DFT results

- FeRhNi2 (I4/mmm): PBEsol+SOC total spin moment 4.89 μB per formula unit
- B27 iron monoboride: r2SCAN net moment 0.00 μB/formula unit
- AlF3 (Pm-3m): r2SCAN+rVV10 net magnetic moment 0.00 μB/formula unit
- Y2Hf2N3 (#12): r2SCAN magnetic moment 0.00 μB per formula unit
- Hf2AsTe (#194): r2SCAN magnetic moment per formula unit 0.00 μB
- RhSe2O8 (#12): HSE06+D3(BJ) (remark: another spin order may be lower) magnetic moment 1.00 μB per formula unit
- CaBe2TeO6 (#148): r2SCAN magnetic moment per formula unit 0.00 μB
- Si8BC8P (#156): r2SCAN+rVV10 magnetic moment 0.00 μB per formula unit
- MgCd2CuO4 (#38): LDA net magnetic moment 0.00 μB per formula unit
- Zr6Fe7Al16 (Fm-3m): r2SCAN total spin moment 3.2 μB/formula unit
- V6ReSb (#200): r2SCAN net magnetic moment 0.00 μB per formula unit
- Ga3BAs4 (I-42m): r2SCAN total magnetic moment 0.00 μB per formula unit